Calculated properties

LiSi2N3 in Cmc21 by DFT-r2SCAN → specific heat at constant volume at 298 K 0.811 J g⁻¹ K⁻¹
hexagonal Pr3WO9B in No. 173 by DFT-r2SCAN → specific heat at constant volume at 298 K 0.336 J g⁻¹ K⁻¹
1T-SnSe2 in P-3m1 by r²SCAN+rVV10 → specific heat at constant volume at 298 K 0.259 J g⁻¹ K⁻¹
monoclinic VHfO4 in No. 13 by r²SCAN+U → specific heat at constant volume at 298 K 0.372 J g⁻¹ K⁻¹
LaInPO in R-3m by DFT-r2SCAN → specific heat at constant volume at 298 K 0.299 J g⁻¹ K⁻¹
half-Heusler CoZrSb in No. 216 by DFT-r2SCAN → specific heat at constant volume at 298 K 0.256 J g⁻¹ K⁻¹
monoclinic NbLi5O5 in No. 15 by DFT-r2SCAN → specific heat at constant volume at 298 K 0.967 J g⁻¹ K⁻¹
NaMnF3 in Pnma by r²SCAN+U → specific heat at constant volume at 298 K 0.824 J g⁻¹ K⁻¹
tetragonal LuOI in No. 129 by r²SCAN+rVV10 → specific heat at constant volume at 298 K 0.206 J g⁻¹ K⁻¹
rhombohedral BiYTe3 in No. 160 by r²SCAN+rVV10 → specific heat at constant volume at 298 K 0.179 J g⁻¹ K⁻¹
SnSe in P21/m by r²SCAN+rVV10 → specific heat at constant volume at 298 K 0.246 J g⁻¹ K⁻¹
triclinic W2ScCuO8 in No. 2 by DFT-r2SCAN → specific heat at constant volume at 298 K 0.370 J g⁻¹ K⁻¹
monoclinic Na2Ni3P2O10H2 in No. 12 by r²SCAN+U → specific heat at constant volume at 298 K 0.697 J g⁻¹ K⁻¹
orthorhombic ZrAg2BaS4 in No. 23 by r²SCAN+rVV10 → specific heat at constant volume at 298 K 0.324 J g⁻¹ K⁻¹
hexagonal GaNiDy3Se7 in No. 173 by DFT-r2SCAN → specific heat at constant volume at 298 K 0.246 J g⁻¹ K⁻¹
CdZnSi2P4 in I-4 by DFT-r2SCAN → specific heat at constant volume at 298 K 0.470 J g⁻¹ K⁻¹
monoclinic Co2BiBP2O10 in No. 11 by r²SCAN+U → specific heat at constant volume at 298 K 0.462 J g⁻¹ K⁻¹
tetragonal ordered In0.5Al0.5P in No. 115 by DFT-r2SCAN → specific heat at constant volume at 298 K 0.423 J g⁻¹ K⁻¹
orthorhombic ScYS3 in No. 62 by DFT-r2SCAN → specific heat at constant volume at 298 K 0.492 J g⁻¹ K⁻¹